Computed values

| Compound | Space group | Case | Method | Remark | Transition level above valence band (-2/-4) [eV] |
|---|---|---|---|---|---|
| HfZrO4 | Pc | W on Hf's site next to Y on Hf's site, an ordered alloy | PBE0 | some electrons of W_Hf–Y_Hf(-4) may be the host's own | 5.48 |